Computed values

Zn3HgTe4 (No. 160) was studied in rev-vdW-DF2, where its unit cell volume (hexagonal axes) equals 733.8 Å³, its number of formula units Z equals 3 and its volume per atom equals 30.57 Å³.